Computed values

r²SCAN+rVV10 gives LiZn2InS4 (I-42m) a cell volume V of 331.2 Å³ and a number of atoms in the cell of 16.
rSCAN predicts that Ga2AlN3 (I-4m2) has a volume of the unit cell (12 atoms) of 132.5 Å³ and a volume per atom of 11.04 Å³.
r²SCAN+D3(BJ) gives GeSbTe3 (R-3) a cell volume V (hexagonal axes) of 974.5 Å³ and a number of atoms in the cell of 30.
r²SCAN+rVV10 gives Ti₄Te₅ (titanium telluride) (C2/c, no. 15) a unit-cell volume of 857.2 Å³ and a number of formula units Z of 4.